r2SCAN meta-GGA run on Ti3Cu in Fm-3m (remark: doubtful: the cells may be in different spin or electronic states, so their differences needn't come from the stated change; another spin order may be lower) finished: total spin moment = 4.67 μB per formula unit